We ran band alignment in G0W0 (on r2SCAN's bands) on the (111) surface of Lu2O3 (lutetium oxide) (Ia-3) and found that its ionisation energy of the most stable surface (G₀W₀) is 7.63 eV and its surface G0W0 electron affinity is 1.72 eV. In the lab, Lu2O3 (Ia-3) shows a surface electron affinity of 2 eV.

When the (010) surface of Zr3TiO8 (zirconium titanium oxide) (P1) is calculated with band alignment in G0W0 (on r2SCAN's bands), the ionisation energy of the most stable surface (G₀W₀) is 8.92 eV and the surface one-shot GW electron affinity at the most stable facet is 3.62 eV.

We ran band alignment in G0W0 (on r2SCAN's bands) on the (11-20) surface of rhombohedral LaGaO3 (R-3c) (remark: about 1.1 eV less on a face of like energy) and found that its ionisation energy of the most stable surface (G₀W₀) is 7.89 eV and its surface G0W0 electron affinity is 1.84 eV.

When the (010) surface of CsTbMo2O8 (cesium terbium molybdenum oxide) (Pccm) is calculated with band alignment in G0W0 (on r2SCAN's bands) (remark: 4f levels left out), the ionisation energy of the most stable surface (G₀W₀) is 6.34 eV and the surface one-shot GW electron affinity at the most stable facet is 0.45 eV.

We ran band alignment in G0W0 (on r2SCAN's bands) on the Sr2SF2 (01-11) surface (P-3m1) and found that its ionisation energy of the most stable surface (G₀W₀) is 6.42 eV and its surface one-shot GW electron affinity at the most stable facet is 0.70 eV.

We ran band alignment in G0W0 (on r2SCAN's bands) on the Ca8Zn4Ge5Si3O28 (110) surface (P1) (remark: from the mean of two faces 0.4 eV apart) and found that its ionisation energy of the most stable surface (G₀W₀) is 8.70 eV and its surface one-shot GW electron affinity at the most stable facet is 2.30 eV.